First-principles data

Compound	Theory	Conventional cell volume [Å³]	Number of atoms in the cell	Volume per atom [Å³]
antiperovskite Ca3AuN	DFT-r2SCAN	111.0	5	22.19